DFT results

- La2RuGa (P21/m): DFT-r2SCAN Im ε_inter at ħω = 3 eV 16, Im ε_inter at ħω = 5 eV 5.7